DFT results

- Hf2GeO6 in C2/m: r2SCAN+U cell volume V 191.0 Å³, number of formula units Z 2
- ZrNbFe2Ru2Sn2 in P-4m2: r2SCAN+rVV10 volume of the unit cell 126.5 Å³, number of formula units Z 1
- BiYO3 in Pna21: MACE-MPA-0 (machine-learned potential) unit cell volume (20 atoms) 318.9 Å³, volume per atom 15.94 Å³
- BiAuO2 in P21/m: r²SCAN volume of the unit cell (8 atoms) 140.2 Å³
- Sr2HoTaO6 in Fm-3m: r²SCAN conventional cell volume 576.4 Å³, number of atoms in the cell 40, volume per atom 14.41 Å³
- Ba2Mg3F10 in C2/m: r²SCAN unit-cell volume 791.4 Å³, number of formula units Z 4
- Li5Sc4NbRh4HgSn5 in I-4: r²SCAN volume of the unit cell 677.6 Å³, number of formula units Z 2
- CdNSe3 in R-3: rVV10 unit cell volume (hexagonal axes) 660.6 Å³, number of formula units Z 6
- BeSO4 in F-43m: MACE-MPA-0 (machine-learned potential) unit cell volume 360.1 Å³, number of formula units Z 4
- IrCuZn6 in Pmm2: HSE cell volume V 111.2 Å³, number of formula units Z 1
- Li10Cu2O7 in I-4m2: r²SCAN conventional cell volume 324.5 Å³, number of atoms in the cell 38
- NbWSiC3 in Cm: GGA-PBEsol volume of the unit cell 147.1 Å³, number of atoms in the cell 12, volume per atom 12.26 Å³
- Cu5Si2S in C2/m: r²SCAN unit cell volume 2194 Å³, number of atoms in the cell 160
- TaWC2 in C2/m: GGA-PBEsol volume of the unit cell (16 atoms) 170.4 Å³, volume per atom 10.65 Å³
- C20H10F8N2 in P21: r2SCAN+rVV10 volume of the conventional unit cell (80 atoms) 783.2 Å³, volume per atom 9.790 Å³
- Bi4GeTe7 in P-3m1: rVV10 unit-cell volume (Z = 1) 420.4 Å³, volume per atom 35.03 Å³